First-principles data

Crystal; Symmetry; Case; measured; Theory; Remark; Result
ZnGaInO4; P2/m; Ga-site Al neighboring Ga-site Sn, chemically ordered alloy; -; PBE0; -; pairing energy (Al_Ga^{0} + Sn_Ga^{1+} → (Al_Ga–Sn_Ga)^{1+}, positive = bound) 0.02 eV
AuMnAgAsTe4; I-4; -; -; LAK; doubtful: it includes the strain energy of another functional's geometry; heat of formation -0.14 eV atom⁻¹
Ba5PtSe4; I4/mmm; at 300 K; -; r2SCAN+rVV10; -; "lattice thermal conductivity along the a axis within a single 100 nm grain 3.6 W/m-K; phonon thermal conductivity in the b direction inside one 100 nm grain 3.6 W/m-K; κ_L ∥ c (within one 100 nm grain) 1.5 W/m-K"
ZnHgMgSe3; Cm; -; -; r2SCAN+D3(BJ); -; average volume per atom 25.6 A^3/atom
InZnAgSc; F-43m; -; -; DFT-r2SCAN; -; "position of the reflectivity dip 490 nm; dip reflectance 48 %"
antifluorite Li2O; -; uniaxial [110] strain of +1.6%; unstrained Li2O (Fm-3m): refractive index 1.644 (at 589.3 nm, 293 K); HSE06+BSE; -; "E_b^exc of the direct-exciton ground state 0.963 eV; energy of the lowest optically active exciton 6.062 eV; BSE refractive index at 589 nm 1.835"
Al2InSb3; Cc; -; -; r2SCAN with spin–orbit coupling; The undoped crystal's own electrons and holes change the coefficient by 10 μV/K or more up to 10¹⁸ per cm³ at 900 K, and the second set's often at heavier doping and lower temperature too. Those values hang on the gap, and on giving electrons and holes the same relaxation time. r2SCAN usually makes a gap too narrow. HSE06 gives these bands a gap of 1.39 eV; "thermoelectric power of the undoped crystal at 600 K -295 uV/K; thermoelectric power of the undoped crystal at 900 K -202 uV/K"
Zn3Zr2Ca; P4/mmm; -; -; DFT-r2SCAN; -; "EFG V_zz (Ca) -2.62 ×10²¹ V/m²; electric field gradient asymmetry η at the calcium nucleus 0.00; absolute value of eQV_zz/h at the calcium nucleus 2.58 MHz; max. NQR freq. (Ca) 0.554 MHz; EFG V_zz (Zr) 4.75 ×10²¹ V/m²; electric field gradient asymmetry η at the zirconium nucleus 0.00"
AlGaSc; P-6m2; -; -; DFT-r2SCAN; -; "R at λ = 450 nm 54 %; R at λ = 550 nm 49 %; R at λ = 633 nm 55 %; R at λ = 650 nm 56 %"
W3NbTa4; Pmmm; -; -; DFT-r2SCAN; -; "EFG V_zz (Nb) 1.82 ×10²¹ V/m²; electric field gradient asymmetry η at the niobium nucleus 0.39; absolute value of eQV_zz/h at the niobium nucleus 14.1 MHz; max. NQR freq. (Nb) 2.31 MHz"
Co19Cu5O32; Cm; -; -; r2SCAN+U; -; theoretical electronic band gap 0.50 eV
Pt5B2; C2/c; -; -; DFT (LDA); doubtful: it includes the strain energy of another functional's geometry; heat of formation -0.18 eV atom⁻¹
RuSrGe3; I4mm; -; -; DFT-r2SCAN; -; "absorption cross section per particle volume (C_abs/V) for a small sphere immersed in water, 400 to 700 nm 20 μm²/μm³; absorption cross section per particle volume (C_abs/V) for a small sphere immersed in water, 700 to 1350 nm 4.4 μm²/μm³"
(11-20) ordered Sn0.2Ge0.8S0.4Se0.6 surface; R3m; d_slab = 3.9 Å; -; DFT-r2SCAN; -; conduction band minimum below the vacuum level 3.85 eV
ordered Sn0.5Si0.5O2; I-4; pressure: 10 GPa; -; DFT-HSE06; -; theoretical E_g (direct) 5.179 eV
UGdBa2O6; C2/m; -; -; r2SCAN+U; -; "VB1–VB2 splitting in the spin channel of the VBM 1.15 eV; energy separation between the spin-up and spin-down valence-band maxima 1.33 eV"
Na6SeO6; R-3; -; -; DFT-r2SCAN; -; "energy above the convex hull 40 meV/atom; E_coh 3.42 eV atom⁻¹; theoretical density 3.24 g/cm³"
Mn2Sr3O5Cl2; I4/mmm; -; -; r2SCAN+U; -; "absolute value of eQV_zz/h at the chlorine nucleus 2.70 MHz; max. NQR freq. (Cl) 1.35 MHz"
Sr3CaO4; Pm-3m; -; -; PBEsol, with HSE06's band energies; -; "acoustic phonon contribution to electron resistivity (to the nearest 5%) 0.00 %; momentum relaxation time τ_m of electrons 9 fs; best-axis electron mobility from a full-matrix-element calculation 27 cm2/V·s; thermopower magnitude at an electron density of 10¹⁸ cm⁻³ from the same model 470 uV/K; electron density-of-states effective mass (HSE06) 1.21 mₑ; weighted electron mobility μ(m*_DOS/m_e)^(3/2) 36 cm2/V·s"
SrZnS2O8; R-3; -; -; DFT-r2SCAN; -; "absolute value of eQV_zz/h at the zinc nucleus 2.75 MHz; max. NQR freq. (Zn) 0.826 MHz; EFG V_zz (S) -0.25 ×10²¹ V/m²; electric field gradient asymmetry η at the sulfur nucleus 0.00; absolute value of eQV_zz/h at the sulfur nucleus 0.418 MHz; max. NQR freq. (S) 0.209 MHz"
Sc2Pd5Pt; Pbam; -; -; DFT-r2SCAN; -; "imaginary dielectric function ε_2 (interband only) at 3 eV 14; imaginary dielectric function ε_2 (interband only) at 5 eV 7.6"
Ti4O5; I4/m; -; -; r2SCAN+U; -; "bulk-to-shear modulus ratio 1.80; longitudinal elastic wave velocity (v_l) 8.12 km s⁻¹; transverse elastic wave velocity v_t 4.59 km s⁻¹; Debye sound velocity v_D 5.10 km s⁻¹; T_Debye 692 K; theoretical minimum κ_L 2.0 W/m-K"
Al4La10Ge11; C2/m; -; -; DFT-r2SCAN; -; net magnetic moment μ 0.08 μ_B/atom
Zn3TeSe2; Cc; interstitial Se, growth conditions giving the lowest defect formation energy; -; r2SCAN+rVV10 with HSE06 band edges; -; "formation energy in the +2 charge state with the Fermi level at the valence band maximum 2.40 eV; formation energy in the +1 charge state with the Fermi level at the valence band maximum 2.56 eV; formation energy in the 0 charge state with the Fermi level at the valence band maximum 2.86 eV; formation energy in the -1 charge state with the Fermi level at the valence band maximum 5.32 eV; formation energy in the -2 charge state with the Fermi level at the valence band maximum 7.35 eV"
SnPd2Ca; R-3m; -; -; DFT-r2SCAN; -; "absorption cross section per particle volume (C_abs/V) for a small sphere immersed in water, 400 to 700 nm 34 μm²/μm³; absorption cross section per particle volume (C_abs/V) for a small sphere immersed in water, 700 to 1350 nm 10 μm²/μm³"
Te2SeO7; Pmn21; -; -; r2SCAN+rVV10; -; "in-plane electron effective mass 1.2 mₑ; conduction-band density-of-states effective mass 2.8 mₑ; CB effective density of states at 300 K 1.2e+20 cm⁻³; energy separation to the next conduction band 0.00 eV; hole mass 1.8 mₑ; intralayer hole effective mass 1.4 mₑ"
Np2BiK3Se6; C2/m; -; -; r2SCAN+rVV10; -; theoretical smallest direct gap 1.50 eV
Ba2CdO3; P-3m1; -; -; RPA@r2SCAN; -; heat of formation -2.22 eV atom⁻¹
GaZnAgS3; Cm; S monovacancy, crystallographic site 2a located at 0.5, 0, 0.7; -; DD-RSH-CAM; further charges may be stable; "ε(0/2+) − E_v 0.80 eV; E_c − ε(0/2+) 1.66 eV"
C14H15IO4S; P-1; -; -; r2SCAN+rVV10; -; "absolute value of eQV_zz/h at the iodine nucleus 1787 MHz; max. NQR freq. (I) 536 MHz"
VNbHf2Ge2; Immm; -; -; DFT-r2SCAN; -; "modulus of elasticity in shear 84.1 GPa; tensile modulus 215 GPa; lateral contraction ratio ν 0.28; theoretical density 10.3 g/cm³; bulk modulus 161 GPa; A^U 1.5"
ordered ZrS0.5SeTe0.5; Cm; uniaxial [010] strain of -1.5%; -; r2SCAN+D3(BJ)-ATM; -; "D(E) averaged from about 0.2 eV below to about 0.2 eV above E_F 0.079 states/eV per atom; E(ε) − E(0) 2.003 meV/atom; longitudinal stress in uniaxial tension (+) or compression (−) -1.475 GPa"